First-principles data

hexagonal Ga<sub>3</sub>CoHf<sub>3</sub>Ge<sub>2</sub> (P-62m, No. 189) was studied in r²SCAN, where its number of 5d electrons per hafnium atom in filled states equals 3.2, its normalized first moment of the occupied Hf 5d projected density of states about E<sub>F</sub> equals -2.97 eV, its number of 3d electrons per cobalt atom in filled states equals 7.9, its normalized first moment of the occupied Co 3d projected density of states about E<sub>F</sub> equals -2.41 eV, its number of 4s electrons per gallium atom in filled states equals 1.0 and its normalized first moment of the occupied Ga 4s projected density of states about E<sub>F</sub> equals -7.69 eV.
P on S's site in 1T-TiS2 (P-3m1) was studied in DD-RSH-CAM, where its (1+/1-) thermodynamic transition level above the valence band edge equals 0.12 eV and its (1+/1-) thermodynamic transition level below the conduction band edge equals 0.51 eV.
melt-quenched amorphous Al<sub>18.9</sub>Y<sub>15.6</sub>Si<sub>7.6</sub>O<sub>40</sub>N<sub>18</sub> was studied in r²SCAN+rVV10 (remark: a learned potential made the glass), where its mass density equals 3.944 g/cm³, its elastic modulus (E) equals 131.942 GPa, its mean number of nearest neighbours around a cation equals 4.889, its average nearest-neighbor bond length equals 2.044 Å and its energy of formation from the elements equals -2.786 eV/atom.
orthorhombic WRb<sub>2</sub>F<sub>7</sub> (Pmn2<sub>1</sub>, No. 31) was studied in r²SCAN+U shifted to the HSE06 gap, where its n<sub>a</sub>(589 nm) equals 1.53, its RI at 589 nm (along b) equals 1.54 and its real part of the refractive index for E ∥ c at 589 nm equals 1.52.